Calculated properties

TPSSh run on Mg₃Al₂O₆ (R3m) finished: calculated smallest direct gap = 4.807 eV
r²SCAN with HSE06 band edges run on BaGeTeO₆ (P-6c2), Va(O) center (remark: further charges may be stable) finished: free-to-bound emission linewidth at 300 K (electron capture in charge state +1) = 0.73 eV